{"compound": "tetragonal ZrTiO4", "space_group": "P-421m, #113", "method": "PBE", "volume of the unit cell [Å³]": 142.4, "number of formula units Z": 2}